DFT results

| Crystal | Space group | Theory | Result |
|---|---|---|---|
| Sr3B2N4 | Pm-3m | r²SCAN | volume of the unit cell (Z = 3) 445.0 Å³ |
| tetragonal ZrTi2GaN | #123 | r²SCAN | unit cell volume 75.15 Å³; number of atoms in the cell 5 |